Calculated properties

| compound | symmetry | case | functional | remark | result |
|---|---|---|---|---|---|
| Ac3AlS6 | Cmc2_1 | - | DFT-r2SCAN | - | formation energy per atom -2.25 eV/atom |
| RuRhGa2(110) surface | Fm-3m | 6.3 Å film | DFT-PBE | doubtful: it includes the strain energy of another functional's geometry | E_surf 1.55 J/m² |
| TlGaO3 | P6_3/mmc | - | DFT-r2SCAN | - | formation energy per atom -1.41 eV/atom |
| Ba2Co2O5 | P4/mmm | double counting: following, kelvin: 600 | PBEsol+DMFT at 600 K | - | share of the density of states projected onto magnetic ions at the poorer gap edge in dynamical mean-field theory (0 if there is no gap or a wide band sets it) 71 % |